Simulation summary

Crystal & Symmetry & Theory & Result \\
\hline
ScPr$_{3}$O$_{6}$ & R-3, rhombohedral & DFT-HSE06 & unit-cell volume (hexagonal axes) 961.8 Å³; number of atoms in the cell 60 \\
PtNb$_{5}$ & Cmmm, orthorhombic & DFT-PBEsol & volume of the unit cell (Z = 2) 203.9 Å³; volume per atom 16.99 Å³ \\